First-principles data

| crystal | space group | theory | bulk modulus B<sub>0</sub> [GPa] |
|---|---|---|---|
| SrAgAl | P-62m, no. 189 | DFT (r2SCAN) | 44 |